First-principles data

SnInTe3 (space group P-31m) by rVV10 → formation energy -0.15 eV per atom
Ga6AuAgTi8 (space group I4/mmm) by DFT (PBEsol) → formation energy -0.46 eV per atom
Sr3GeO5 (space group P4/ncc) by DFT (r2SCAN) → mean on site force constant (Sr) 118 N/m, mean on site force constant (Ge) 608 N/m, mean on site force constant (O) 185 N/m
Mn2Se3 (space group R-3m) by r2SCAN+rVV10 → resistivity times mean free path along worst axis 57.4 ×10⁻¹⁶ Ω m², spin polarisation of current 100 %
VAg3Se4 (space group P-43m), temperature: 300 K by r2SCAN+rVV10 → cubic forces at classical thermal displacements percent of harmonic 22, four phonon percent of heat carrying phonons scattering 42, tunnelling percent of conductivity 7
Cu4MnGd (space group F-43m) by DFT (r2SCAN) → bulk modulus 107 GPa
Sr2TeS (space group P4/mmm) by r2SCAN+rVV10 → elastic constant (C11) 78.6 GPa, elastic constant (C12) 36.7 GPa, elastic constant (C13) 13.2 GPa, elastic constant (C33) 103 GPa, elastic constant (C44) 19.9 GPa, elastic constant (C66) 44.7 GPa
Al2Na2SeS3 (space group C2) by r2SCAN shifted to the HSE06 gap → refractive index at long wavelengths 2.02, electronic permittivity 4.08, refractive index at 589 nm 2.09, birefringence at long wavelengths 0.045, birefringence at 589 nm 0.049, Abbe number 22
VSrLiF6 (space group P312) by r2SCAN with spin–orbit coupling → spin magnetisation 0.19 T
GaZnPtSr (space group R3m) by DFT (r2SCAN) → bulk modulus 68 GPa
Sc6Se2S3 (space group C2/m) by DFT (r2SCAN) → nearest neighbours (Sc–S) 2.54 Å, nearest neighbours (Sc–Se) 2.70 Å
Bi3In4Mg (space group P-1) by r2SCAN+rVV10 → nearest neighbours (In–In) 2.97 Å, nearest neighbours (Mg–In) 2.97 Å, nearest neighbours (Mg–Bi) 3.05 Å, nearest neighbours (In–Bi) 3.10 Å
a-B0.37Al0.29Ca0.23Na0.11O1.28 by r2SCAN+rVV10 (remark: a learned potential made the glass) → density 2.590 g/cm³, Young's modulus 64.541 GPa, mean coordination of the cations 4.408, mean bond length 1.961 Å, formation energy -2.939 eV/atom
Ag2BaF8 (space group I-4) by DFT (r2SCAN) → field gradient Vzz (Ag) -18.5 ×10²¹ V/m², field gradient's asymmetry (Ag) 0.08
Al5Ag (space group Pmmm) by MACE-MPA-0 (machine-learned potential) → lowest optical phonon at the zone centre (negative if imaginary) 71.51 cm⁻¹
AgPtRu (space group P4/nmm) by DFT (r2SCAN) → mean Bader basin volume (Ru) 13.3 Å³, mean Bader basin volume (Pt) 16.8 Å³, mean Bader basin volume (Ag) 15.6 Å³